With r2SCAN, we obtain for cubic ReO3 in Pm-3m a unit cell volume of 52.60 Å³, a number of formula units Z of 1 and a volume per atom of 13.15 Å³. With r2SCAN+rVV10, we obtain for orthorhombic CsTbZnSe₃ in Cmcm a unit cell volume of 712.8 Å³ and a number of formula units Z of 4. Calculations on monoclinic Na₂Li₄AcScP₄ in C2/m with PBEsol yield a unit cell volume (24 atoms) of 430.7 Å³. With MACE-MPA-0 (machine-learned potential), we obtain for cubic BaHg in Pm-3m a unit cell volume (2 atoms) of 74.19 Å³. With r2SCAN+rVV10, we obtain for orthorhombic MgBe₃Po₂Te₂ in Pmm2 a unit cell volume of 209.5 Å³ and a number of formula units Z of 1. Calculations on L12 PdAu₃ in Pm-3m with PBE yield a unit cell volume of 69.04 Å³ and a number of formula units Z of 1. Calculations on orthorhombic Rh₅Sn₃ in Cmmm with N12 yield a unit cell volume of 253.8 Å³, a number of formula units Z of 2 and a volume per atom of 15.86 Å³. Calculations on tetragonal BaCu₃Si in P4/nmm with SevenNet-0 (machine-learned potential) yield a unit cell volume of 193.6 Å³, a number of formula units Z of 2 and a volume per atom of 19.36 Å³. Calculations on cubic CoTi in Pm-3m with PBEsol yield a unit cell volume of 25.33 Å³, a number of formula units Z of 1 and a volume per atom of 12.67 Å³. Calculations on Hf2FeNi in Fm-3m with r2SCAN yield a unit cell volume (16 atoms) of 253.9 Å³ and a volume per atom of 15.87 Å³. With PET-MAD-S 1.6 (machine-learned potential), we obtain for β-Zr₂N₂S a unit cell volume of 146.0 Å³, a number of formula units Z of 2 and a volume per atom of 14.60 Å³. With r2SCAN, we obtain for AgNaSn2I6 in R3 a unit cell volume (hexagonal axes) of 1174 Å³ and a number of formula units Z of 3. Calculations on monoclinic CoTi₂S₄ in C2/m with MACE-MPA-0 (machine-learned potential) yield a unit cell volume (14 atoms) of 222.8 Å³. With PET-MAD-S 1.6 (machine-learned potential), we obtain for cubic YSc₆AlN₈ in Fm-3m a unit cell volume (64 atoms) of 723.8 Å³. Calculations on trigonal Cu₂ZrAs₂ in P-3m1 with HSE12 yield a unit cell volume of 86.16 Å³ and a number of formula units Z of 1. With rev-vdW-DF2, we obtain for trigonal GaSb₂BAs₄ in P3m1 a unit cell volume of 203.0 Å³ and a number of atoms in the cell of 8.